| Compound | Symmetry | Method | net spin moment [μB per atom] |
|---|---|---|---|
| SrCaMnS3 | #63 | r2SCAN | 0.00 |